Y<sub>2</sub>ZnTe<sub>4</sub> in Pnma was studied in the study of doping limits (r2SCAN+rVV10, against HSE06's band edges), where its p-type doping limit relative to the valence band maximum equals 0.02 eV, its n-type doping limit (E<sub>CBM</sub> − E<sub>F</sub>) equals 0.06 eV and its doping limit (lesser of n-type and p-type) equals 0.02 eV.